Computed values

Calculations on amorphous Ta0.8Y0.2O2.3 on monolayer WS2 with DFT-r2SCAN (remark: a learned potential made the glass; this method failed its lab check) yield an insulator density of 7.007 g/cm³ and an optical permittivity of the dielectric of 3.989.